Computed values

| compound | symmetry | functional | remark | magnetic moment [μB per formula unit] |
|---|---|---|---|---|
| Zr2CrPt | #65 | MS1 | another spin order may be lower | 0.52 |
| CoAg2SnSe4 | #82 | PBEsol | not the ground state | 2.76 |